| crystal | symmetry | system | functional | result |
|---|---|---|---|---|
| KYMgCdSeS3 | R3m | P_S center | the study of a defect (r2SCAN+rVV10, against HSE06's band edges, with one trapped carrier's self-interaction removed) | defect formation energy at mid-gap under the most favorable growth conditions 0.90 eV |
| wurtzite aluminum nitride | P63mc | Co_Al center | the study of a defect (r2SCAN, against HSE06's band edges) | defect formation energy at mid-gap under the most favorable growth conditions 2.25 eV |
| bismuth oxytelluride | I4/mmm | Se_O center | the study of a defect (r2SCAN, against HSE06's band edges) | defect formation energy at mid-gap under the most favorable growth conditions 2.31 eV |
| ordered AlSb0.5P0.5 | I-42d | Zn_Al center | the study of a defect (r2SCAN+rVV10, against HSE06's band edges) | defect formation energy at mid-gap under the most favorable growth conditions 0.35 eV |
| scandium(III) sulfide | Fddd | Ca_Sc center | the study of a defect (r2SCAN, against HSE06's band edges) | defect formation energy at mid-gap under the most favorable growth conditions 0.70 eV |
| thortveitite-type indium disilicate | - | Zn_i center | the study of a defect (r2SCAN, against HSE06's band edges, with one trapped carrier's self-interaction removed) | defect formation energy at mid-gap under the most favorable growth conditions 0.45 eV; ΔE_f of the interstitial (E_F at mid-gap, μ of the pure element) 0.23 eV |
| zincblende indium phosphide | - | N_i center | the study of a defect (r2SCAN, against HSE06's band edges) | defect formation energy at mid-gap under the most favorable growth conditions 3.54 eV; ΔE_f of the interstitial (E_F at mid-gap, μ of the pure element) 2.51 eV |
| β-gallium(III) oxide | C2/m | F_i center | the study of a defect (r2SCAN, against HSE06's band edges) | defect formation energy at mid-gap under the most favorable growth conditions 2.88 eV; ΔE_f of the interstitial (E_F at mid-gap, μ of the pure element) 0.20 eV |
| β-GaS | P63/mmc | interstitial Co | the study of a defect (r2SCAN+rVV10, against HSE06's band edges) | defect formation energy at mid-gap under the most favorable growth conditions 1.39 eV; ΔE_f of the interstitial (E_F at mid-gap, μ of the pure element) 1.39 eV |